formula  symmetry  theory  result
AlBN2  No. 187  DFT (LDA)  volume of the unit cell 42.90 Å³; number of atoms in the cell 4
Sr4Ag7Se8  No. 156  DFT-r2SCAN  volume of the unit cell (Z = 1) 489.6 Å³; volume per atom 25.77 Å³
PO2  Cm  DFT-r2SCAN  volume of the unit cell (12 atoms) 154.0 Å³
WHfS2Se2  No. 6  PBE+D3(BJ)  volume of the unit cell 244.8 Å³; number of formula units Z 2
Li2HfTiRh2Sn2  No. 115  DFT-r2SCAN  volume of the unit cell 127.3 Å³; number of atoms in the cell 8; volume per atom 15.91 Å³
Cu2ZrAs2  No. 164  PET-OMAD-S (machine-learned potential)  volume of the unit cell (5 atoms) 83.53 Å³
FrAg2CuS2  No. 12  DFT-r2SCAN  volume of the unit cell 372.7 Å³; number of atoms in the cell 12
AgLaYAl  No. 216  DFT-PBEsol  volume of the unit cell 403.2 Å³; number of formula units Z 4
AsSBr  No. 11  HSE06+D3  volume of the unit cell 157.0 Å³; number of atoms in the cell 6
Ra4PbF10  R-3m  DFT-r2SCAN  volume of the unit cell (hexagonal axes, 45 atoms) 936.9 Å³; volume per atom 20.82 Å³
NiSbTe  No. 31  DFT-r2SCAN  volume of the unit cell (Z = 2) 132.2 Å³
Au5Cu6Zn  No. 71  PET-OMAD-S (machine-learned potential)  volume of the unit cell 334.5 Å³; number of atoms in the cell 24
MgSn2Se3  No. 164  SCAN+rVV10  volume of the unit cell (6 atoms) 149.6 Å³
Ti  No. 191  r2SCAN-L  volume of the unit cell (3 atoms) 51.05 Å³
Pb2ZnH6  No. 139  DFT-PBEsol  volume of the unit cell 201.4 Å³; number of atoms in the cell 18
RbNa2P  Pmmn  DFT-PBEsol  volume of the unit cell (8 atoms) 234.7 Å³; volume per atom 29.34 Å³
AlCu  P6/mmm  TM  volume of the unit cell (Z = 3) 87.89 Å³; volume per atom 14.65 Å³
K4Na2Al2H11  No. 99  DFT-r2SCAN  volume of the unit cell (38 atoms) 528.2 Å³
HfGeSi2O8  No. 1  DFT-r2SCAN  volume of the unit cell 238.3 Å³; number of formula units Z 2
TiMoN  R3m  DFT-r2SCAN  volume of the unit cell (hexagonal axes) 109.2 Å³; number of atoms in the cell 9
Pb4CaTe5  No. 139  PET-OMat-S (machine-learned potential)  volume of the unit cell 700.1 Å³; number of atoms in the cell 20
CoCr2VO6  C2  PBE+U  volume of the unit cell (40 atoms) 415.2 Å³; volume per atom 10.38 Å³
Bi6Se  No. 166  r2SCAN+D4  volume of the unit cell (hexagonal axes) 2174 Å³; number of atoms in the cell 63
ZnAl2Se4  No. 6  DFT-r2SCAN  volume of the unit cell (7 atoms) 170.2 Å³; volume per atom 24.31 Å³
r-BN  R3m  DFT (LDA)  volume of the unit cell (hexagonal axes, Z = 3) 50.97 Å³
WSiC2  No. 186  DFT-PBE  volume of the unit cell (Z = 2) 94.32 Å³
Pb2Zn(BO3)2  No. 148  vdW-DF3-opt2  volume of the unit cell (hexagonal axes, Z = 3) 472.2 Å³; volume per atom 14.31 Å³
GaAsO4  Cmmm  DFT-r2SCAN  volume of the unit cell 114.5 Å³; number of formula units Z 2; volume per atom 9.540 Å³
TiTa2NbCo8  No. 160  DFT-PBEsol  volume of the unit cell (hexagonal axes, 36 atoms) 435.6 Å³
MgZn3Ge2Si2N8  No. 1  PET-OMat-S (machine-learned potential)  volume of the unit cell 179.4 Å³; number of formula units Z 1
Nb2MoGe  P42/mmc  DFT-r2SCAN  volume of the unit cell (Z = 2) 130.2 Å³
Ta3SiC4  P-43m  DFT-PBEsol  volume of the unit cell (8 atoms) 104.1 Å³; volume per atom 13.02 Å³